DFT results

orthorhombic yttrium rhodium silicide YRhSi [Pnma] | DFT-r2SCAN | elastic constant C11 232 GPa | elastic constant C12 75.2 GPa | elastic constant C13 94.6 GPa | elastic constant C22 233 GPa | elastic constant C23 114 GPa | elastic constant C33 158 GPa